DFT results

Calculations on AlCo7Si8 (space group P1) (well-separated dopants) with GFN1-xTB (tight binding) (remark: doubtful: it includes the strain energy of another functional's geometry) yield an interaction energy of the pair (negative for attraction) of 0.732 eV.